Calculated properties

Compound  Method  Remark  S_vib(300 K) [k_B per atom]  Zero-point vibrational energy [meV per atom]
La-Al-Zr-O glass (cation ratio La:Al:Zr = 74:20:6)  r2SCAN+rVV10  a learned potential made the glass  2.89  57.3